Computed values

Crystal & Method & Remark & Result \\
\hline
La2O2S (01-11) (P-3m1)/SnO2 (100) (P42/mnm) & r²SCAN+rVV10 with HSE06 band edges & - & valence band offset ΔE_v (positive if lower in SnO2) 2.28 eV; conduction band offset ΔE_c (positive if lower in SnO2) 3.51 eV \\
AlP (110) (F-43m)/GeO2 (10-10) (P3121) & r²SCAN+rVV10 with HSE06 band edges & - & valence band offset ΔE_v (positive if lower in GeO2) 2.64 eV; conduction band offset ΔE_c (positive if lower in GeO2) -0.53 eV \\
CdS (10-10) (P63mc)/BaS3 (101) (P-421m), coincidence cell 2 & r²SCAN+rVV10 with HSE06 band edges & - & valence band offset ΔE_v (positive if lower in BaS3) -0.445 eV; conduction band offset ΔE_c (positive if lower in BaS3) -0.705 eV \\
ZnSiN2 (120) (Pna21)/AgAlO2 (11-20) (P63/mmc) & r²SCAN+rVV10 with HSE06 band edges & - & valence band offset ΔE_v (positive if lower in AgAlO2) 0.275 eV; conduction band offset ΔE_c (positive if lower in AgAlO2) 2.28 eV \\
Ag2SiS3 (001) (P21/c)/BP (100) (F-43m) & r²SCAN+rVV10 with HSE06 band edges & - & valence band offset ΔE_v (positive if lower in BP) -1.19 eV \\
InGaN2 (010) (Pmc21) [wurtzite (10-10)]/MgGeN2 (010) (Pna21) & r²SCAN+rVV10 with HSE06 band edges & - & valence band offset ΔE_v (positive if lower in MgGeN2) 0.06 eV; conduction band offset ΔE_c (positive if lower in MgGeN2) -2.51 eV \\
CuAlTe2 (103) (I-42d)/AgInSe2 (103) (I-42d), coincidence cell 2 & r²SCAN+rVV10 with dielectric-dependent hybrid r²SCAN band edges & not checked against measurements & valence band offset ΔE_v (positive if lower in AgInSe2) 0.58 eV; conduction band offset ΔE_c (positive if lower in AgInSe2) 1.77 eV \\
HfSiO4 (100) (I41/amd)/InP (110) (F-43m) & r²SCAN+rVV10 with HSE06 band edges & - & valence band offset ΔE_v (positive if lower in InP) -3.45 eV; conduction band offset ΔE_c (positive if lower in InP) 2.46 eV \\
Cu2SiS3 (010) (Cc)/UN2 (110) (Fm-3m) & r²SCAN+rVV10 with HSE06 band edges & - & valence band offset ΔE_v (positive if lower in UN2) 0.49 eV; conduction band offset ΔE_c (positive if lower in UN2) 1.65 eV \\
LaSF (001) (P4/nmm)/MgAl2O4 (100) (Fd-3m) & r²SCAN+rVV10 with HSE06 band edges & - & valence band offset ΔE_v (positive if lower in MgAl2O4) 1.54 eV; conduction band offset ΔE_c (positive if lower in MgAl2O4) -3.38 eV \\
SiO2 (001) (P43212)/SnO2 (110) (P42/mnm) & r²SCAN+rVV10 with HSE06 band edges & - & valence band offset ΔE_v (positive if lower in SnO2) -0.622 eV; conduction band offset ΔE_c (positive if lower in SnO2) 4.12 eV \\
BP (110) (F-43m)/AlGaAs2 (112) (P-4m2) [zincblende (110)] & r²SCAN+rVV10 with HSE06 band edges & - & valence band offset ΔE_v (positive if lower in AlGaAs2) 0.12 eV; conduction band offset ΔE_c (positive if lower in AlGaAs2) 0.32 eV \\